{"formula": "PtHfTeSe6", "sg": "P3m1, trigonal", "xc": "r2SCAN", "volume of the unit cell (9 atoms) [Å³]": 235.0, "volume per atom [Å³]": 26.11}